{"formula": "trigonal BaCaCdBr₆", "sg": "P3̄1c, trigonal", "xc": "r²SCAN+SOC", "valence spin splitting [meV]": 0.00, "valence spin splitting coefficient α [eV Å]": 0.00, "conduction spin splitting [meV]": 0.00, "conduction spin splitting coefficient α [eV Å]": 0.00}
{"formula": "trigonal SrRuTaO₆", "sg": "P312, trigonal", "xc": "DFT (r2SCAN)", "shear modulus [GPa]": 45.4, "Young's modulus [GPa]": 119, "Poisson ratio": 0.31, "density [g/cm³]": 6.08, "hydrostatic bulk modulus [GPa]": 93.5, "universal anisotropy index": 1.1}
{"formula": "ZrTiSi", "sg": "I4/mmm", "xc": "hybrid DFT (HSE06)", "lowest optical phonon at the zone centre (negative if imaginary) [cm⁻¹]": 143.8}
{"formula": "C14H8Se2", "sg": "P21/c", "xc": "r²SCAN+rVV10", "electron mass (at 2° from a) [m_e]": 1.2, "electron mass (at 2° from the normal to the ab plane) [m_e]": 6.8, "electron mass (along b) [m_e]": 12}
{"formula": "tetragonal WInO₄", "sg": "I4₁/a, tetragonal", "xc": "DFT (r2SCAN)", "density of states within about 0.4 eV of the Fermi level [states/eV per atom]": 0.386}
{"formula": "hexagonal perovskite Ba₃ZnRu₂O₉", "xc": "DFT (r2SCAN)", "electron mass (in the ab plane) [m_e]": 2.9, "electron mass (along c) [m_e]": 7.8}
{"formula": "trigonal Ga₆TeSe₅", "sg": "P3m1, trigonal", "case": "neutral V(Se) defect (site 3 of 5), 36-atom supercell", "xc": "r²SCAN+D3(BJ)", "mean outward shift of the defect site's first shell of neighbours [Å]": -0.291, "largest shift of a host atom [Å]": 0.291}
{"formula": "RbTl2PaF8", "sg": "I-4m2", "xc": "DFT (r2SCAN)", "electron density of states mass [m_e]": 44, "effective density of conduction states at 300 K [per cm³]": 7.4e+21, "distance to the next conduction band [eV]": 0.00, "hole mass [m_e]": 3.9, "hole density of states mass [m_e]": 9.4, "effective density of valence states at 300 K [per cm³]": 7.2e+20}